Calculated properties

compound & method & total magnetic moment [μB per formula unit] \\
\hline
inverse perovskite PbBa3O & DFT (r2SCAN) & 0.00 \\